With PBEsol+D4+SOC, we obtain for Mg$_{2}$Al$_{2}$S$_{2}$Se$_{3}$ (space group No. 164) a cell volume V of 191.5 Å³ and a number of formula units Z of 1.

With r2SCAN, we obtain for Ba$_{2}$PtHfO$_{6}$ (space group No. 194) a unit cell volume (Z = 4) of 572.8 Å³.

With r2SCAN, we obtain for brannerite-type magnesium metavanadate (space group No. 12) a unit cell volume (Z = 2) of 202.1 Å³ and a volume per atom of 11.23 Å³.

With r2SCAN, we obtain for ThCu4Au (space group F-43m) a unit cell volume of 374.9 Å³ and a number of formula units Z of 4.

With r2SCAN, we obtain for TaNbV$_{25}$N$_{27}$ (space group No. 187) a volume of the unit cell (54 atoms) of 468.7 Å³.

Calculations on In$_{2}$SeS (space group No. 160) with LDA yield a conventional cell volume (hexagonal axes) of 319.9 Å³ and a number of formula units Z of 3.

With r2SCAN, we obtain for face-centered cubic gold a unit cell volume (4 atoms) of 70.10 Å³.

With r2SCAN+rVV10, we obtain for HgS$_{2}$ (space group No. 113) a volume of the conventional unit cell (Z = 2) of 134.7 Å³ and a volume per atom of 22.45 Å³.

With r2SCAN+U, we obtain for Y$_{2}$Co$_{2}$O$_{7}$ (space group No. 227) a conventional cell volume (88 atoms) of 950.4 Å³ and a volume per atom of 10.80 Å³.

Calculations on VTaCTe$_{2}$ (space group No. 156) with HSE06+D3(BJ) yield a unit-cell volume (5 atoms) of 84.67 Å³.

Calculations on Pd3CdH (space group Pm-3m) with r2SCAN yield a unit cell volume of 65.80 Å³ and a number of formula units Z of 1.

With r2SCAN, we obtain for Fe2PtSe9 (space group P21) a unit cell volume of 489.8 Å³ and a number of formula units Z of 2.

With r2SCAN, we obtain for La$_{2}$RhZn$_{3}$Ge$_{4}$ (space group No. 115) a unit cell volume of 193.9 Å³, a number of formula units Z of 1 and a volume per atom of 19.39 Å³.

With PBEsol, we obtain for Ga$_{2}$PAs (space group No. 8) a unit cell volume of 511.5 Å³, a number of formula units Z of 6 and a volume per atom of 21.31 Å³.

With LDA, we obtain for Ga4AsP3 (space group Amm2) a unit cell volume of 348.0 Å³ and a number of atoms in the cell of 16.

With SevenNet-l3i5 (machine-learned potential), we obtain for Sc$_{2}$CrCo$_{3}$ (space group No. 12) a unit cell volume of 165.3 Å³ and a number of formula units Z of 2.